First-principles data

Task: estimate the r²SCAN result for Cu1 F6 Ta1 (R-3).
Answer: average on-site force constant of Cu 57 N/m, average on-site force constant of Ta 673 N/m and average on-site force constant of F 140 N/m

Task: estimate the r2SCAN+U result for Fe1 O11 P3 (C2/c).
Answer: average on-site force constant of Fe 262 N/m, average on-site force constant of P 1012 N/m and average on-site force constant of O 365 N/m

Task: estimate the r²SCAN result for Bi1 F7 Sr1 (P2₁/m).
Answer: average on-site force constant of Sr 91 N/m, average on-site force constant of Bi 610 N/m and average on-site force constant of F 121 N/m

Q: What does r2SCAN+U give for La2 Mo2 O7 (I4₁/a)?
A: The average on-site force constant of La is 198 N/m, the average on-site force constant of Mo is 373 N/m and the average on-site force constant of O is 168 N/m.

Task: estimate the r2SCAN+U+rVV10 result for Br6 Cs2 Mo1 Na1 (Fm-3m).
Answer: average on-site force constant of Cs 19 N/m, average on-site force constant of Na 36 N/m, average on-site force constant of Mo 206 N/m and average on-site force constant of Br 58 N/m

Task: estimate the r²SCAN result for La4 O4 Se3 (Amm2).
Answer: average on-site force constant of La 179 N/m, average on-site force constant of O 126 N/m and average on-site force constant of Se 81 N/m

Q: What does r²SCAN give for double perovskite La₂ZnIrO₆?
A: The average on-site force constant of La is 158 N/m, the average on-site force constant of Zn is 134 N/m, the average on-site force constant of Ir is 571 N/m and the average on-site force constant of O is 158 N/m.

Q: What does r²SCAN give for Al1 As1 O4 (Cmmm)?
A: The average on-site force constant of Al is 331 N/m, the average on-site force constant of As is 588 N/m and the average on-site force constant of O is 316 N/m.

Q: What does r2SCAN+U give for TiSnNbO6 (P-31c)?
A: The average on-site force constant of Ti is 268 N/m, the average on-site force constant of Sn is 245 N/m, the average on-site force constant of Nb is 367 N/m and the average on-site force constant of O is 181 N/m.

Task: estimate the r2SCAN+U result for Co1 Mn2 O4 Si1 (Cm).
Answer: average on-site force constant of Co 96 N/m, average on-site force constant of Mn 122 N/m, average on-site force constant of Si 663 N/m and average on-site force constant of O 250 N/m

Q: What does r²SCAN give for CuHg2BS4 (I-4)?
A: The average on-site force constant of Cu is 61 N/m, the average on-site force constant of Hg is 67 N/m, the average on-site force constant of B is 198 N/m and the average on-site force constant of S is 162 N/m.

Task: estimate the r²SCAN result for Ba1 Ni2 S4 (P2₁/m).
Answer: average on-site force constant of Ba 62 N/m, average on-site force constant of Ni 191 N/m and average on-site force constant of S 159 N/m

Task: estimate the r2SCAN+rVV10 result for Cu1 Sc1 Se1 Sr1 Te2 (Cmcm).
Answer: average on-site force constant of Sr 57 N/m, average on-site force constant of Cu 56 N/m, average on-site force constant of Sc 87 N/m, average on-site force constant of Te 95 N/m and average on-site force constant of Se 104 N/m

Q: What does r2SCAN+U give for B2 Ni1 O6 V1 (P-1)?
A: The average on-site force constant of Ni is 183 N/m, the average on-site force constant of V is 381 N/m, the average on-site force constant of B is 583 N/m and the average on-site force constant of O is 341 N/m.

Task: estimate the r2SCAN+U result for Fe3B7O14 (Cc).
Answer: average on-site force constant of Fe 191 N/m, average on-site force constant of B 551 N/m and average on-site force constant of O 412 N/m

Task: estimate the r2SCAN+rVV10 result for O1 Sn1 Sr1 Te1 (Pnma).
Answer: average on-site force constant of Sr 91 N/m, average on-site force constant of Sn 131 N/m, average on-site force constant of O 142 N/m and average on-site force constant of Te 64 N/m